Simulation summary

According to r2SCAN+rVV10, monoclinic CuGeO3 (C2/m, #12) has a √⟨u²⟩ per Cartesian component for Cu at 298 K of 0.082 Å, a √⟨u²⟩ per Cartesian component for Ge at 298 K of 0.075 Å and a √⟨u²⟩ per Cartesian component for O at 298 K of 0.088 Å.

At the r2SCAN level, double perovskite LiBa2ReO6 shows a √⟨u²⟩ per Cartesian component for Li at 298 K of 0.145 Å, a √⟨u²⟩ per Cartesian component for Ba at 298 K of 0.086 Å, a √⟨u²⟩ per Cartesian component for Re at 298 K of 0.066 Å and a √⟨u²⟩ per Cartesian component for O at 298 K of 0.094 Å.

According to r2SCAN, orthorhombic CsB3O5 (P212121, #19) has a √⟨u²⟩ per Cartesian component for Cs at 298 K of 0.157 Å, a √⟨u²⟩ per Cartesian component for B at 298 K of 0.106 Å and a √⟨u²⟩ per Cartesian component for O at 298 K of 0.122 Å.

At the r2SCAN level, wolframite-type ZnWO4 shows a √⟨u²⟩ per Cartesian component for Zn at 298 K of 0.087 Å and a √⟨u²⟩ per Cartesian component for O at 298 K of 0.084 Å.

According to r2SCAN, orthorhombic SrSi6 (Cmcm, #63) has a √⟨u²⟩ per Cartesian component for Sr at 298 K of 0.103 Å and a √⟨u²⟩ per Cartesian component for Si at 298 K of 0.086 Å.

At the r2SCAN level, rhombohedral Sr3MoO6 (R-3, #148) shows a √⟨u²⟩ per Cartesian component for Sr at 298 K of 0.085 Å, a √⟨u²⟩ per Cartesian component for Mo at 298 K of 0.071 Å and a √⟨u²⟩ per Cartesian component for O at 298 K of 0.092 Å.

At the r2SCAN+U level, Ni2Co(PO4)2 (P21) shows a √⟨u²⟩ per Cartesian component for Ni at 298 K of 0.072 Å, a √⟨u²⟩ per Cartesian component for Co at 298 K of 0.074 Å, a √⟨u²⟩ per Cartesian component for P at 298 K of 0.064 Å and a √⟨u²⟩ per Cartesian component for O at 298 K of 0.081 Å.

At the r2SCAN level, orthorhombic HgBeSe2 (Pna21, #33) shows a √⟨u²⟩ per Cartesian component for Hg at 298 K of 0.143 Å, a √⟨u²⟩ per Cartesian component for Be at 298 K of 0.108 Å and a √⟨u²⟩ per Cartesian component for Se at 298 K of 0.100 Å.